* calcite-type GaBO3 (No. 167), temperature: 300, grain: 20: Boltzmann equation in PBEsol PBEsol-BTE ⟨κ_lat⟩ at room temperature 16.05 W/m·K, smallest principal value of the PBEsol BTE lattice thermal conductivity tensor at room temperature 15.83 W/m·K, max/min anisotropy ratio of κ_lat at room temperature from Boltzmann transport calculations using the PBEsol functional 1.04, mean frequency-normalised phonon broadening at room temperature from Boltzmann transport with the PBEsol functional 1.16 %, relative contribution of phonon coherences to the lattice thermal conductivity at room temperature (BTE, PBEsol) 2.24 %, average lattice thermal conductivity for a grain size of 20 nm at room temperature (BTE, PBEsol) 6.50 W/m·K